Calculated properties

crystal  symmetry  case  theory  result  experiment
magnesium indium selenide  No. 121  (110) biaxial strain, ε = +0.8%  HSE06  lowest optical phonon frequency at Γ (imaginary shown as negative) 65.60 cm^-1  -
ZnS  P3m1  -  r2SCAN  lowest optical phonon frequency at Γ (imaginary shown as negative) 27.97 cm^-1; direction-averaged optical dielectric constant 5.423; directionally averaged long-wavelength refractive index 2.329; n$_e$ − n$_o$ 0.004  ZnS (cubic, F-43m): electronic permittivity = 5.1 (298 K); ZnS (phase not stated): refractive index = 2.35 (visible to near-IR); ZnS (wurtzite, P63mc): size of the birefringence = 0.004 (single crystal, at 1400 nm)
Ca$_2$HgPb  No. 225  cell parameters taken from Ca$_2$HgGe  LDA  lowest optical phonon frequency at Γ (imaginary shown as negative) 72.22 cm^-1  -
CuPt-ordered Ga$_{0.5}$Al$_{0.5}$As  -  -  r2SCAN  lowest optical phonon frequency at Γ (imaginary shown as negative) 70.80 cm^-1; isotropic average of the lattice thermal conductivity tensor at 300 K 42.95 W m⁻¹ K⁻¹; lattice thermal conductivity perpendicular to the c axis at 300 K 45.19 W m⁻¹ K⁻¹; κ$_L$,c(300 K) 38.47 W m⁻¹ K⁻¹; isotopically pure lattice thermal conductivity κ$_{pure}$ at 300 K, averaged over x, y and z 43.77 W m⁻¹ K⁻¹  Ga0.5Al0.5As (alloy, F-43m): thermal conductivity = 11 W/(m K) (alloy)
V$_8$Pd  No. 139  4.5 GPa  PBEsol  lowest optical phonon frequency at Γ (imaginary shown as negative) 150.7 cm^-1  -
SrMg$_2$F$_6$  No. 162  -  r²SCAN+D3(BJ)  lowest optical phonon frequency at Γ (imaginary shown as negative) 103.5 cm^-1; direction-averaged optical dielectric constant 1.961; directionally averaged long-wavelength refractive index 1.400; n$_e$ − n$_o$ -0.001  -
AlB$_3$P$_2$Bi$_2$  No. 35  -  PBEsol  lowest optical phonon frequency at Γ (imaginary shown as negative) -117.4 cm^-1  -
Mg$_2$Zn$_3$CdS$_2$Se$_4$  No. 1  (100) biaxial strain, ε = -1.5%  PET-OMat-S (machine-learned potential)  lowest optical phonon frequency at Γ (imaginary shown as negative) 50.13 cm^-1  -
BeCd$_5$Te$_6$  No. 156  -  PBEsol  lowest optical phonon frequency at Γ (imaginary shown as negative) 19.27 cm^-1  -
Al$_2$Tl$_2$SSe$_3$  No. 156  -  PET-OMAD-S (machine-learned potential)  lowest optical phonon frequency at Γ (imaginary shown as negative) 31.41 cm^-1  -
ordered Sc$_{0.8}$In$_{0.2}$N  No. 71  -  r2SCAN  lowest optical phonon frequency at Γ (imaginary shown as negative) 121.4 cm^-1  -
TaIrSi  No. 216  uniaxial ε_[111] = -4.5%, ε$_⊥$ = 0  r2SCAN  lowest optical phonon frequency at Γ (imaginary shown as negative) 214.3 cm^-1  -
ScNi4Au  F-43m  -  HSE06  lowest optical phonon frequency at Γ (imaginary shown as negative) 118.6 cm^-1  -
Pd$_5$In  No. 155  -  r2SCAN  lowest optical phonon frequency at Γ (imaginary shown as negative) 76.80 cm^-1  -
La$_2$W$_4$SiGe$_3$C$_2$  No. 107  uniaxial ε_[110] = +1.6%, ε$_⊥$ = 0  r2SCAN  lowest optical phonon frequency at Γ (imaginary shown as negative) 35.28 cm^-1  -
Sn$_2$C$_9$Si  No. 156  -  PET-MAD-S 1.6 (machine-learned potential)  lowest optical phonon frequency at Γ (imaginary shown as negative) -128.6 cm^-1  -
MoRu2Cu  I4/mmm  -  MACE-MPA-0 (machine-learned potential)  lowest optical phonon frequency at Γ (imaginary shown as negative) 131.7 cm^-1  -
Cd$_2$GeSe$_4$  No. 82  -  PBEsol  lowest optical phonon frequency at Γ (imaginary shown as negative) 53.17 cm^-1  -
ScIrGa$_2$  No. 63  uniaxial [010] strain of -3%  PET-OMat-S (machine-learned potential)  lowest optical phonon frequency at Γ (imaginary shown as negative) 79.33 cm^-1  -
calcium tungstate  No. 88  +1.5% [001]/[110] shear strain  PBEsol  lowest optical phonon frequency at Γ (imaginary shown as negative) 76.44 cm^-1; direction-averaged optical dielectric constant 3.930; directionally averaged long-wavelength refractive index 1.982  unstrained CaWO4 (scheelite, I41/a): electronic permittivity = 3.75 (along c), refractive index = 1.918 (at 589 nm)
NiAs-type NbS  P63/mmc  -3% biaxial strain in the (10-10) plane  MACE-MPA-0 (machine-learned potential)  lowest optical phonon frequency at Γ (imaginary shown as negative) 150.2 cm^-1  -
Ba$_2$CuZn  No. 160  -  LDA  lowest optical phonon frequency at Γ (imaginary shown as negative) 50.01 cm^-1  -
ordered Sn$_{0.375}$Ge$_{0.25}$Si$_{0.375}$  No. 156  -  PET-OMat-S (machine-learned potential)  lowest optical phonon frequency at Γ (imaginary shown as negative) 11.12 cm^-1  -
Rb$_6$OTe$_2$  No. 225  -  r²SCAN+D3(BJ)-ATM  lowest optical phonon frequency at Γ (imaginary shown as negative) 33.97 cm^-1; direction-averaged optical dielectric constant 3.885; directionally averaged long-wavelength refractive index 1.971; n$_e$ − n$_o$ 0.000  -